Computed values

NaMg2InSe4 (Aem2) by r2SCAN → formation energy -1.20 eV per atom
tetragonal Nb$_{3}$Pd$_{4}$ (I4/mmm) by PBEsol → formation energy -0.33 eV per atom
tetragonal CsTl$_{2}$OCl (P4/mbm) by MACE-MPA-0 (machine-learned potential) → formation energy -0.98 eV per atom
C9H13Cl2NO2 (P21) by r2SCAN+rVV10 → formation energy -0.27 eV per atom